| compound | space group | system | functional | result | experiment |
|---|---|---|---|---|---|
| Al2SnO4 | Ama2 | - | DFT-r2SCAN | mean electron mass 0.91 electron masses | - |
| Sn<sub>2</sub>S<sub>3</sub> (001) | P2<sub>1</sub>/m | S-terminated, with Sn beneath, from the bulk band edges | r2SCAN+rVV10 | surface ionization energy 5.63 eV | Sn2S3 (Pnma): surface ionisation energy 4.66 eV (single crystal, 300 K, XPS) |